Formula, Space group, System, Theory, Remark, Result
B2 Ir3 Th1, P6/mmm, -, r²SCAN, -, real relative permittivity (n² − k²) at 633 nm 5.9; ε″(633 nm) 16
a-Zr₀.₇Tb₀.₃O₁.₁₃N₀.₄₈ on a GaN substrate, -, -, dielectric-dependent PBE0, a learned potential made the glass; 4f levels left out, theoretical band gap of the dielectric 4.029 eV
B4 Re1 U1, Pbam, -, r²SCAN, -, shear modulus μ 216 GPa; modulus of elasticity 504 GPa; Poisson ratio 0.17; ρ_calc 12.5 g/cm3; bulk modulus 252 GPa; Ranganathan–Ostoja-Starzewski anisotropy index 0.10
C3 N1 O2 Ti6, C2/m, -, r²SCAN, -, ρλ along the worst axis 22.3 ×10⁻¹⁶ Ω m²
Rh1 Sb1 Sr1, P2₁/c, -, r2SCAN+rVV10, -, bare conduction-electron plasma energy Ep 2.00 eV; minimum unscreened plasma energy over polarizations 1.57 eV; lowest volume plasmon energy Ep 12.39 eV; solar absorptance αs (opaque) 50 %; VLT (10 nm film) 33 %; spectral width of the hyperbolic regime 0.00 eV
Ba1 Mn8 O16, P2/c, -, r2SCAN+U, -, incompressibility 140 GPa
ZnIn₂Se₂Te₂, I4̄, random-alloy phase, HSE06, -, theoretical band gap with SOC 1.47 eV; theoretical bandgap bowing coefficient b 0.72 eV
Nb1 Ru3 V2, Pmma, -, r²SCAN, -, mean Bader charge on niobium atoms 1.24 e; mean Bader charge on vanadium atoms 1.05 e; mean Bader charge on ruthenium atoms -1.11 e
Ag2 S5 Sr2 Zr1, C2/m, hole carriers, r2SCAN with spin–orbit coupling, "The undoped crystal's own electrons and holes change the coefficient by 10 μV/K or more up to 10¹⁸ per cm³ at 600 K and up to 10¹⁹ at 900 K, and the second set's often at heavier doping and lower temperature too. Those values, of which some even have their sign reversed, hang on the gap, and on giving electrons and holes the same relaxation time. r2SCAN usually makes a gap too narrow. HSE06 gives these bands a gap of 1.16 eV", maximum power factor per unit relaxation time (PF/τ) at 300 K 4.0 ×10¹⁰ W/(m K² s); maximum power factor per unit relaxation time (PF/τ) at 600 K 9.8 ×10¹⁰ W/(m K² s); maximum power factor per unit relaxation time (PF/τ) at 900 K 16 ×10¹⁰ W/(m K² s)
Au1 Nb4 Te8, R3̄m, -, HSE06, -, largest sphere-integrated Nb moment magnitude 0.41 μB
Li3B7O12, P-1, -, r²SCAN, -, ΔE_hull 0.0 meV/atom; E_coh 6.33 eV/atom; ρ_calc 2.32 g/cm3
strontium dodecahydro-closo-dodecaborate (SrB₁₂H₁₂), P31c, -, r²SCAN, -, stiffness coefficient c11 36.9 GPa; stiffness coefficient c12 16.3 GPa; stiffness coefficient c13 11.2 GPa; stiffness coefficient c33 44.1 GPa; stiffness coefficient c44 12.7 GPa; stiffness coefficient c15 -1.4 GPa
C₈H₉N₃O, P1̄, -, r2SCAN+rVV10 shifted to the HSE06 gap, -, theoretical absorption onset relative to the band gap 0.06 eV; energy at which direct absorption first reaches 10 per micrometre 3.06 eV; direct absorption coefficient at 589 nm 0.00 per μm; η_max of an ideal 0.5 μm thick solar cell (direct transitions only) 3.7 %
As1 Ga1 O6 Sn1, P3̄1c, -, r²SCAN, -, m*_DOS (electrons) 0.23 m₀; conduction-band effective DOS at 300 K 2.8e+18 per cm³; E_CB2 − E_CB1 2.86 eV; effective mass (holes) 4.5 m₀; hole DOS mass mdh 12 m₀; effective density of states for holes at T = 300 K 1e+21 per cm³
KPrS₂(0001)/Bi₂Te₂Se(0001) interface, -, -, r2SCAN+rVV10 with HSE06 band edges, 4f levels left out, hole barrier from KPrS₂ into Bi₂Te₂Se 0.749 eV; electron barrier from Bi₂Te₂Se into KPrS₂ 3.53 eV
Na4 Se4 Sn1, P4̄2₁c, -, r2SCAN+rVV10 and r2SCAN, -, "largest longitudinal piezoelectric stress constant 0.16 C/m²; magnitude of the hydrostatic piezoelectric coefficient dh 0.0 pC/N; (k_t²)_max 0.9 %; highest transverse thin-film piezoelectric coefficient e31,f 0.26 C/m²; maximum energy harvesting figure of merit 0.9 GPa"